Simulation summary

| Crystal | Symmetry | Method | Result |
|---|---|---|---|
| Ge3LaPt | P2/m | PET-MAD-S 1.6 (machine-learned potential) | unit-cell volume 210.9 Å³; number of formula units Z 2; volume per atom 21.09 Å³ |
| Li4P4Sr3 | Immm | r2SCAN | unit-cell volume (Z = 2) 439.1 Å³ |
| Ba2Ca4Mg3Sr3 | C2/m | PET-MAD-S 1.6 (machine-learned potential) | cell volume (24 atoms) 1059 Å³; volume per atom 44.12 Å³ |
| InKMg2S4 | I-42m | r2SCAN | volume of the unit cell 403.0 Å³; number of formula units Z 2 |
| BaSrZn2Bi4 | I4mm | r2SCAN+rVV10 | unit cell volume 486.6 Å³; number of formula units Z 2 |
| NdO6SbTi | P-1 | HSEsol | conventional cell volume (36 atoms) 463.3 Å³ |
| BiGeSbSe4 | I-4m2 | LAK | volume of the unit cell 403.2 Å³; number of atoms in the cell 14; volume per atom 28.80 Å³ |
| GaAl4AsSb4 | Imm2 | r2SCAN+rVV10 | unit cell volume 554.6 Å³; number of formula units Z 2 |
| Al2Ga3Ti3 | Pmmm | LDA | volume of the conventional unit cell (8 atoms) 119.0 Å³ |
| S3Se2TeTi3 | R3 | HSE06+D3(BJ) | cell volume V (hexagonal axes) 537.9 Å³; number of formula units Z 3 |
| La2O2Sc | I4/mmm | r2SCAN | cell volume V (Z = 2) 278.0 Å³; volume per atom 27.80 Å³ |
| AuBr6Cs2In | Fm-3m | SevenNet-0 (machine-learned potential) | unit cell volume 1404 Å³; number of atoms in the cell 40 |
| KO2RbZn | I4mm | PBEsol | cell volume (10 atoms) 213.6 Å³ |
| In3S2Se2 | C2/m | PBEsol | unit cell volume (14 atoms) 326.8 Å³ |
| CaSn2Se2S | Amm2 | rev-vdW-DF2 | unit cell volume (24 atoms) 646.7 Å³; volume per atom 26.95 Å³ |
| Ge2Ir3Th | P6/mmm | r2SCAN+rVV10 | conventional cell volume (6 atoms) 104.0 Å³; volume per atom 17.34 Å³ |
| MgIn2SnN4 | I-4 | r2SCAN+rVV10 | unit cell volume (Z = 2) 233.9 Å³ |
| Ag2GeSe2Te | Cmc2_1 | HSE06+D3 | volume of the unit cell 632.4 Å³; number of formula units Z 4; volume per atom 26.35 Å³ |
| Al2Sb2Sr | R-3m | PBEsol | unit cell volume (hexagonal axes) 443.5 Å³; number of atoms in the cell 15; volume per atom 29.57 Å³ |
| Cl4K2Te | I4/mmm | r2SCAN+rVV10 | unit cell volume (Z = 2) 417.6 Å³ |
| orthorhombic BaSi2 | Pnma | r2SCAN+rVV10 | unit cell volume 694.6 Å³; number of formula units Z 8 |
| AuNbSn2 | P6/mmm | r2SCAN | conventional cell volume (Z = 3) 279.7 Å³ |
| BaZn2AlSi | Fmm2 | r2SCAN+SOC | volume of the unit cell 428.9 Å³; number of formula units Z 4; volume per atom 21.45 Å³ |
| MoO6Re | P2_1/m | PBE | volume of the conventional unit cell 221.5 Å³; number of atoms in the cell 16 |